1. GaTiPt2 (space group P6_3/mmc, No. 194): DFT (r2SCAN) dNN(Pt–Ga) 2.54 angstrom, dNN(Pt–Ti) 2.78 angstrom
2. Am2O2Cl (space group P-3m1): DFT (r2SCAN) dNN(Am–O) 2.34 angstrom, dNN(Am–Cl) 3.14 angstrom